compound & symmetry & system & method & remark & result \\
\hline
tetragonal BaYPdNiO5 & P4mm, no. 99 & - & r2SCAN meta-GGA & - & reflectance at 589 nm 39.64 %; refractive index at 589 nm 1.840; extinction coefficient at 589 nm 2.032; refractive index at 193 nm 2.027; extinction coefficient at 193 nm 0.740 \\
monoclinic DyMoO4Cl & C2/m, no. 12 & O-on-Cl antisite & r²SCAN with HSE06 band edges & 4f levels left out & transition level above valence band (+1/0) 1.70 eV; transition level below conduction band (+1/0) 2.10 eV; transition level above valence band (0/-1) 1.93 eV; transition level below conduction band (0/-1) 1.87 eV \\
tetragonal ScFe4P2 & P42/mnm, no. 136 & - & r2SCAN meta-GGA & - & colour CIELAB (L*) 75; colour CIELAB (a*) 4; colour CIELAB (b*) -1; colour CIELAB (C*) 4 \\
hexagonal Zr4C2BiAs & P-6m2, no. 187 & - & r2SCAN meta-GGA & - & resistivity times mean free path along worst axis 73.6 ×10⁻¹⁶ Ω m² \\
Hg3BeS4 & I-42m & - & r2SCAN meta-GGA & - & vibrational free energy (50 K) 36 meV/atom; vibrational free energy (100 K) 29 meV/atom; vibrational free energy (200 K) 5 meV/atom; vibrational free energy (298 K) -28 meV/atom; vibrational free energy (600 K) -172 meV/atom; vibrational free energy (1000 K) -421 meV/atom \\
LaCu & Pnma & (101) surface, ending in La over La and Cu & r2SCAN meta-GGA & - & surface energy 0.91 J/m² \\
monoclinic ZrTi2Se6 & C2/m, no. 12 & 2D sheet, 2 layers thick & r²SCAN+D3(BJ)-ATM & - & cleavage energy 0.29 J/m² \\
orthorhombic Ba2SrGa2Sn2 & Immm, no. 71 & - & r2SCAN meta-GGA & - & field gradient Vzz (Ba) 2.42 ×10²¹ V/m²; field gradient's asymmetry (Ba) 0.86; quadrupole coupling size (Ba) 13.8 MHz; highest NQR line (Ba) 7.71 MHz; field gradient Vzz (Sr) 0.61 ×10²¹ V/m²; field gradient's asymmetry (Sr) 0.81 \\
orthorhombic CoPS (cobalt phosphosulfide) & Pmn21, no. 31 & uniaxial [100] strain of -1% & HSE06 hybrid DFT & - & volume 13.3 Å³ per atom \\
LiSmGe2 & Pnma & - & r2SCAN meta-GGA & - & absorption of a small sphere in water (400 to 700 nm) 11 μm²/μm³; absorption of a small sphere in water (700 to 1350 nm) 5.2 μm²/μm³ \\
tetragonal CuAl3As2Se2 & P-4m2, no. 115 & - & MACE-MPA-0 (machine-learned potential) & without LO-TO splitting & highest zone-center phonon frequency 369 cm⁻¹ \\
(10-10) trigonal Li3PrSb2 surface & P-3m1, no. 164 & 3.9 Å thin film & DFT (PBEsol) & - & net magnetic moment 0.35 μB per atom \\